Simulation summary

Crystal; Symmetry; System; Method; Result
monoclinic H2 I2 Ni1; C2/m; -; r2SCAN+U+rVV10; ⟨μ_spin(Ni)⟩ including induced moments 2 μB
orthorhombic ordered Sn0.75Ge0.25O2(011) surface; Immm; terminated by 2 O over SnGe, from the bulk band edges; HSE06 hybrid DFT; surface electron affinity 6.31 eV